Calculated properties

With DFT-r2SCAN, we obtain for LaPdAlGa [C2/m] (2 + 2 superlattice) a mean distance from Ga to its 3 nearest neighbours of 2.547 Å and a mean distance from Al to its 3 nearest neighbours of 2.543 Å.